formula & space group & functional & result \\
\hline
B1 S1 & R3m & r2SCAN + spin-orbit coupling & SOC-induced valence-band spin splitting 0.00 meV; spin splitting Δ$_{CB}$ 0.00 meV \\
Ba1 Br4 Na2 & Cmcm & r2SCAN + spin-orbit coupling & SOC-induced valence-band spin splitting 0.00 meV; valence-band linear Rashba/Dresselhaus spin-splitting coefficient 0.00 eV Å; spin splitting Δ$_{CB}$ 0.00 meV; CB spin-splitting coefficient α 0.00 eV Å \\
Ca1 O6 Sn1 W1 & P-31c & r2SCAN + spin-orbit coupling & SOC-induced valence-band spin splitting 0.00 meV; valence-band linear Rashba/Dresselhaus spin-splitting coefficient 0.00 eV Å; spin splitting Δ$_{CB}$ 0.00 meV; CB spin-splitting coefficient α 0.00 eV Å \\
Br1 Ir1 Se1 & P3m1 & r2SCAN + spin-orbit coupling & SOC-induced valence-band spin splitting 270 meV; spin splitting Δ$_{CB}$ 220 meV \\